Simulation summary

Ac2ZnO4 (P4/nmm); DFT-r2SCAN; magnetic moment 0.00 μB/formula unit
Cu3FeSe2S2 (Cmm2); DFT-HSE06 (remark: another spin order may be lower); total magnetic moment 3.00 μB per formula unit